DFT results

## PtS₂Se₂Zr in P3m1, No. 156
LDA results
unit cell volume: 122.6 Å³
number of formula units Z: 1

## Ag₂BiI₃Te in Amm2, No. 38
r2SCAN+D4 results
unit cell volume (14 atoms): 488.0 Å³
volume per atom: 34.86 Å³